[r2SCAN] tetragonal bilayer strontium ruthenate: shear modulus G = 80.6 GPa, elastic modulus = 206 GPa, Poisson ratio (ν) = 0.28, crystal density = 6.08 g/cm^3, hydrostatic bulk modulus = 156 GPa, Ranganathan–Ostoja-Starzewski anisotropy index = 0.32
[r2SCAN+rVV10] NiPtBi6 in C2/m: Bi 6p electron count per atom (filled states) = 3.2, occupied Bi 6p band centre relative to EF = -3.04 eV
[r2SCAN+rVV10] LiTcO₄ (lithium pertechnetate) in P2₁/c: bulk modulus = 27 GPa
[PBEsol+U] LiLu₂FeO₆ in R-3, UUD spin structure: largest single-site spin moment (m_max) = 2.626 μ_B, energy relative to the FM-initialized state = -2.979 meV per Fe atom
[r2SCAN+rVV10] LaScTe₂ in R-3m: dip position in the reflection spectrum = 530 nm, dip reflectivity R_dip = 12 %
[r2SCAN] SrO₂ (strontium peroxide) in Pnma (remark: elastically unstable): elastic constant C44 = 35.3 GPa, elastic constant C55 = -10.9 GPa, elastic constant C66 = 52.3 GPa
[r2SCAN] LiGe in I41/a (remark: metallic, and in good metals electrons carry most of the heat): ratio of bulk modulus to shear modulus = 1.61, speed of longitudinal sound waves = 4.59 km/s, transverse acoustic velocity = 2.68 km/s, Debye-averaged speed of sound = 2.97 km/s, θD = 344 K, minimum lattice thermal conductivity = 0.84 W/m-K
[r2SCAN] Zn2SnGeN4 in Pmn21, (120) surface, ending in ZnN over Sn, N and ZnN, from the bulk band edges: surface ionization energy = 5.2 eV
[r2SCAN+D4] NaO (sodium peroxide) in P6₃/mmc, (11-20) face, slab thickness = 7.4 Å: E_surf = 0.8 J m⁻²
[HSE06+SOC] SbOF₃ in P-1, n-type carriers: thermopower at 600 K for a doping level of 1e+18 cm⁻³ = -537 μV/K, thermopower at 600 K for a doping level of 1e+19 cm⁻³ = -340 μV/K, thermopower at 600 K for a doping level of 1e+20 cm⁻³ = -158 μV/K, thermopower at 600 K for a doping level of 1e+21 cm⁻³ = -44 μV/K
[r2SCAN+rVV10] GeSb₄Te₄ in P-3m1, (10-10) face, terminated by half a layer of GeTe₂ over Sb₂Te: scalar surface stress ½ Tr f (positive if tensile) = 0.5 N/m
[r2SCAN] CaLaMgAg in P4mm: unscreened plasma energy of the conduction electrons = 3.45 eV, minimum unscreened ħω_p over polarizations = 2.53 eV, lowest plasmon energy = 10.25 eV, LSPR quality factor −ε′/ε″ (λ = 633 nm) = 0.56, solar absorptance of an opaque sample = 37 %, daylight transmission at 10 nm thickness = 37 %